Simulation summary

When CrGeO3 (P21/c) is calculated with r2SCAN+U, the volume of the conventional unit cell is 194.0 Å³ and the number of formula units Z is 4.

When CO2-V is calculated with HSE, the volume of the conventional unit cell (12 atoms) is 90.54 Å³.

We ran PET-OMAD-S (machine-learned potential) on PdAuSn8 intermetallic (C222) and found that its unit-cell volume is 482.4 Å³ and its number of atoms in the cell is 20.

When NiAl (P6/mmm) is calculated with EAM (force field), the unit cell volume (6 atoms) is 81.80 Å³.

We ran r²SCAN on Ti2TaAl3 intermetallic (Pmmm) and found that its cell volume is 97.20 Å³, its number of formula units Z is 1 and its volume per atom is 16.20 Å³.

When InScAl3N5 (R3m) is calculated with AM05, the unit cell volume (hexagonal axes) is 365.6 Å³ and the number of formula units Z is 3.

When the magnesium zinc oxide MgZn2O3 (Imm2) is calculated with r²SCAN, the cell volume is 142.2 Å³ and the number of formula units Z is 2.

We ran r2SCAN+SOC on La3Y2 intermetallic (R-3m) and found that its volume of the unit cell (hexagonal axes, Z = 3) is 533.1 Å³ and its volume per atom is 35.54 Å³.